MoSeF7 in P-1 by r²SCAN+U+rVV10 → conventional cell volume (18 atoms) 274.7 Å³, volume per atom 15.26 Å³
Hf₂C in P3̄m1, trigonal by HSE06 → conventional cell volume 49.72 Å³, number of atoms in the cell 3